DFT results

- monoclinic In<sub>2</sub>B<sub>3</sub> in C2/m: PET-MAD, harmonic, on a structure that the potential relaxed and DFT didn't MLIP-predicted lowest ω<sub>opt</sub>(Γ) (< 0 if imaginary) -3 cm-1, highest zone-centre mode wavenumber from an ML force field neglecting LO/TO splitting 985 cm-1, lowest vibrational wavenumber among modes that double the unit cell (machine-learned force field, negative when imaginary) -3 cm-1, upper limit of the phonon spectrum predicted by an ML potential 997 cm-1